First-principles data

Sc2MgGa (space group Fm-3m, #225) by DFT (r2SCAN) -> colour CIELAB (L*) 78, colour CIELAB (a*) 2, colour CIELAB (b*) 3, colour CIELAB (C*) 4
KSrInTe3 (space group Cmcm) by r2SCAN+rVV10 -> quadrupole coupling size (Sr) 24.4 MHz, highest NQR line (Sr) 4.04 MHz, field gradient Vzz (In) -11.2 ×10²¹ V/m², field gradient's asymmetry (In) 0.51, quadrupole coupling size (In) 209 MHz, highest NQR line (In) 34.1 MHz
NaPaF5 (space group C2/c, #15) by DFT (r2SCAN) -> sizes of spin moments (with spin-orbit coupling, Pa) 0.71 μB
Pr2Zr2O5Se2 (space group I4/mmm, #139) by hybrid DFT (HSE06) (remark: 4f levels left out) -> calculated least direct gap 2.79 eV